Simulation summary

LaI2Cl in #11, (101) surface by r2SCAN+rVV10 -> specific surface energy 0.21 J/m^2
SnSi3 in #59, (100) surface, d_slab = 10.1 Å, hydrogen termination by MS-B86bl -> CBM depth below vacuum 3.33 eV